Compound & Space group & Method & Volume of the unit cell [Å³] & Number of atoms in the cell & Volume per atom [Å³] \\
\hline
MgAlON & Pca2_1, No. 29 & HSE & 177.4 & 16 & 11.09 \\